Computed values

Formula  Symmetry  Method  Result
SiSe₂  I4̄2d, no. 122  GGA-PBEsol  unit cell volume 305.9 Å³; number of atoms in the cell 12
LaMgTiN₃  Cc, no. 9  r²SCAN  unit cell volume 309.1 Å³; number of formula units Z 4; volume per atom 12.88 Å³
HfTa₃P₂  I4mm, no. 107  GGA-PBEsol  unit cell volume (Z = 2) 193.0 Å³; volume per atom 16.09 Å³
InPS₂Se₂  C2, no. 5  r²SCAN  unit cell volume (12 atoms) 323.1 Å³; volume per atom 26.93 Å³
Cu₂VO₅  Pnnm, no. 58  r2SCAN+U  unit cell volume 420.2 Å³; number of atoms in the cell 32
Ge₂TeSe  R3m, no. 160  r²SCAN  unit cell volume (hexagonal axes) 309.7 Å³; number of formula units Z 3; volume per atom 25.81 Å³
CuAsCl₄  C2/m, no. 12  DFT-LDA  unit cell volume (Z = 2) 240.7 Å³; volume per atom 20.06 Å³
Na2Sc2As2O  I4/mmm  GGA-PBEsol  unit cell volume 274.9 Å³; number of formula units Z 2
Ti₅Ga  Cmmm, no. 65  GGA-PBEsol  unit cell volume (Z = 2) 192.5 Å³; volume per atom 16.04 Å³
Bi₂HgO₄  C2/m, no. 12  r2SCAN+rVV10  unit cell volume 237.2 Å³; number of formula units Z 2; volume per atom 16.94 Å³
NbGa₃B₂  P1̄, no. 2  r²SCAN  unit cell volume 1037 Å³; number of formula units Z 12
Rh  Fm3̄m, no. 225  GGA-PBE  unit cell volume (4 atoms) 55.89 Å³